Ga₂Zn₂Pd₂Mg [R3̄m] / r2SCAN / nearest-neighbour bond length d(Pd–Ga): 2.50 Å / nearest-neighbour bond length d(Pd–Zn): 2.55 Å / nearest-neighbour bond length d(Mg–Zn): 2.75 Å
double perovskite WCa₃O₆, chlorine substituting for oxygen, site 4e at 0.26 0.73 0.43 / r2SCAN with HSE06 band edges (remark: further charges may be stable) / transition level ε(+/0) measured from the VBM: 3.85 eV / transition level ε(+/0) measured down from the CBM: 0.83 eV
CoSc₂La [P4/mmm] / r2SCAN / Vzz(La): -19.1 ×10²¹ V/m² / La-site field-gradient asymmetry parameter: 0.00 / absolute value of eQV_zz/h at the lanthanum nucleus: 95.2 MHz / frequency of the uppermost La NQR line: 20.4 MHz / Vzz(Sc): 0.35 ×10²¹ V/m² / Sc-site field-gradient asymmetry parameter: 0.00
amorphous Ni76P14Ta10 / r2SCAN (remark: a learned potential made the glass) / mass per unit volume: 9.779 g/cm^3 / formation energy: -0.252 eV atom⁻¹
Fe3Al [Fm-3m] / PBEsol+DMFT / largest local d moment surviving at long times in the paramagnet: 2.206 μB / largest instantaneous d-shell magnetic moment: 2.536 μB
ZnMgO₂ [R3̄m] / r2SCAN / average on-site force constant of Mg: 179 N/m / average on-site force constant of Zn: 141 N/m / average on-site force constant of O: 170 N/m
hexagonal LiO [P6₃/mmc], +0.75% uniaxial strain along [1-100] / HSE06+BSE / lowest direct exciton binding energy: 2.571 eV
NiCr2Se4 [C2/m] / r2SCAN+rVV10 / net magnetic moment μ: 0.00 μB per atom
AlTa₆Si [Pm3̄] / r2SCAN / calculated energy gap: 0.00 eV
Fe₄GeC₁₂O₁₂S₄ [P1̄] / r2SCAN / r2SCAN electronic dielectric constant: 3.36
Ga₅In [P4/mmm] / r2SCAN / unscreened plasma energy of the conduction electrons: 11.15 eV / minimum Drude plasma frequency over polarization directions: 10.25 eV / lowest plasmon frequency: 13.06 eV / −Re(ε)/Im(ε) at a wavelength of 633 nm: 3.3 / fraction of incident sunlight absorbed by an opaque specimen: 7 % / daylight transmission at 10 nm thickness: 9 %
GaIrSc [Pnma] / r2SCAN / 3d-projected local density of states at the Fermi level per eV per scandium atom: 0.56 / 5d-projected local density of states at the Fermi level per eV per iridium atom: 0.34 / 4s-projected local density of states at the Fermi level per eV per gallium atom: 0.037 / 4p-projected local density of states at the Fermi level per eV per gallium atom: 0.44
theta-Al2O3 [C2/m] / r2SCAN / splitting of the top two valence bands: 0.62 eV
C8H7N9O8 [P-1] / r2SCAN+rVV10 shifted to the HSE06 gap / lowest photon energy with direct absorption coefficient α_dir ≥ 1 μm⁻¹: 4.01 eV / calculated onset–gap separation (E_onset − E_gap): 0.04 eV / lowest photon energy with direct absorption coefficient α_dir ≥ 10 μm⁻¹: 4.11 eV / linear absorption coefficient (direct transitions, 589 nm): 0.00 per μm / η_max of an ideal 0.5 μm thick solar cell (direct transitions only): 0.0 %
YCu4P3 [P4/nmm] / r2SCAN / Vzz(Y): -1.16 ×10²¹ V/m² / Y-site field-gradient asymmetry parameter: 0.00 / Vzz(Cu): -1.04 ×10²¹ V/m² / Cu-site field-gradient asymmetry parameter: 0.83 / absolute value of eQV_zz/h at the copper nucleus: 5.55 MHz / frequency of the uppermost Cu NQR line: 3.07 MHz
SrMgNi4 [F-43m] / r2SCAN / average Bader volume per Sr atom: 15.8 Å^3 / average Bader volume per Mg atom: 6.5 Å^3 / average Bader volume per Ni atom: 16.7 Å^3
FeMnCaGe₂ [I4̄m2] / r2SCAN / site magnetic moment (max.): 3.49 μB / magnetization: 0.00 T / absolute spin polarisation at the Fermi level: 0.00 % / FM stabilisation energy against the most favourable competing order: -73 meV per magnetic atom
FeMn [Imma] / r2SCAN / ΔHf: 0.11 eV atom⁻¹
VHf₂S₂Se₄ [Cm] / rev-vdW-DF2 / average volume per atom: 22.2 Å³ per atom
Pt₃Mo [Pm3̄m], +1.5% biaxial strain in the (001) plane, other dimensions held / PBEsol+SOC / mean density of states in a window of roughly ±0.2 eV centred on EF: 1.110 states/eV per atom / largest local spin magnetic moment μ_spin: 1.256 μB / magnitude of the largest atomic orbital magnetic moment: 0.035 μB
Ga₃CuTi₄ [P4/mmm] / r2SCAN / average Ti Bader charge: 1.01 e / average Cu Bader charge: -1.13 e / average Ga Bader charge: -0.97 e
CoV₂O₁₀P₂ [P2₁/c] / r2SCAN+U / energy above the hull (EAH): 0.0 meV per atom / crystal density: 3.75 g/cm^3
SrTe3O8 [P42/m], (100) surface, ending in half a plane of O over Te and, on the other side, ending in half a plane of O over O and 2 O / r2SCAN / γ_avg: 0.72 J m⁻² / energy of filled surface states above the top of the valence band: 0.57 eV / lowest empty surface level below the bottom of the conduction band: 0.47 eV / average isotropic surface stress (positive = tensile): 0.4 N/m
ZnSc₄HfAs₆O₂₄ [Imm2] / r2SCAN / crystal density: 5.05 g/cm^3 / formation energy with respect to competing phases: 18 meV per atom / cohesive energy per atom: 5.34 eV atom⁻¹
ScPaBa₂As₄ [P2/m] / r2SCAN+rVV10 / average volume per atom: 28.6 Å³ per atom
MgAgKS₂ [P2/c] / HSE06 / calculated energy gap: 3.18 eV
Y₃MgN [Pm3̄m], +3% biaxial strain in the (001) plane / rMGGAC (remark: doubtful: the average over energy may be far from the value at the Fermi level itself, and can even change the other way) / mean density of states in a window of roughly ±0.2 eV centred on EF: 0.499 states/eV per atom
Li2UTe3 [C2/m] / r2SCAN+rVV10 / m(U): 2.21 μB
Ni5PdSbTe2 [I4mm], 121Sb Mössbauer spectrum / r2SCAN / Sb IS vs. InSb: 3.29 mm/s / e²qQ for Sb: 1.64 mm/s / Vzz(Sb): -3.75 ×10²¹ V/m² / Sb-site field-gradient asymmetry parameter: 0.00
PaN [Fm3̄m] / r2SCAN / ΔHf: -1.78 eV atom⁻¹
InRh₄Ca [F4̄3m] / r2SCAN / average volume per atom: 16.9 Å³ per atom
CaGe₄O₉ [C2], at 600 K / r2SCAN / median speed of the phonons responsible for heat conduction along the hardest heat-flow direction: 2.5 km s⁻¹ / median phonon lifetime (heat-carrying modes, minimum-κ direction): 4.1 ps